Crystal; Symmetry; Method; Result
Ni4SnAs3; Imm2; r²SCAN; "spin polarisation of the current, negative for the minority spin 0.00 %; lowest plasma frequency of any direction 4.65 eV; highest plasma frequency of any direction 5.69 eV; resistivity times mean free path 11.7 10⁻¹⁶ Ω m²; resistivity times mean free path, along the best axis 10.3 10⁻¹⁶ Ω m²; resistivity times mean free path, along the worst axis 13.8 10⁻¹⁶ Ω m²"
Co3Si; P6_3/mmc; r²SCAN; "spin polarisation of the current, negative for the minority spin 74 %; lowest plasma frequency of any direction 4.04 eV; highest plasma frequency of any direction 5.92 eV; resistivity times mean free path 12.0 10⁻¹⁶ Ω m²; resistivity times mean free path, along the best axis 8.5 10⁻¹⁶ Ω m²; resistivity times mean free path, along the worst axis 15.1 10⁻¹⁶ Ω m²"
CdIn; P4/nmm; r²SCAN+rVV10; "spin polarisation of the current, negative for the minority spin 0.00 %; root-mean-square Fermi velocity 14.25 10⁵ m/s; lowest plasma frequency of any direction 7.64 eV; resistivity times mean free path 9.3 10⁻¹⁶ Ω m²; resistivity times mean free path, along the best axis 8.3 10⁻¹⁶ Ω m²; resistivity times mean free path, along the worst axis 12.3 10⁻¹⁶ Ω m²"
SrNi2Ge; Pmmn; r²SCAN; "spin polarisation of the current, negative for the minority spin 0.00 %; lowest plasma frequency of any direction 0.99 eV; highest plasma frequency of any direction 4.59 eV; resistivity times mean free path 20.4 10⁻¹⁶ Ω m²; resistivity times mean free path, along the best axis 13.2 10⁻¹⁶ Ω m²; resistivity times mean free path, along the worst axis 185.7 10⁻¹⁶ Ω m²"